First-principles data

## Si2CSn (Fmm2)
HISS results
unit cell volume: 291.7 Å³
number of formula units Z: 4

## hexagonal LaMn₂Ni₃ (#191)
r2SCAN results
unit cell volume: 379.2 Å³
number of formula units Z: 4

## rhombohedral Y₆WO₁₂ (#148)
PBEsol results
unit cell volume (hexagonal axes, 57 atoms): 756.8 Å³

## L12 Mn₃Sb (#221)
r2SCAN results
unit cell volume: 65.36 Å³
number of atoms in the cell: 4
volume per atom: 16.34 Å³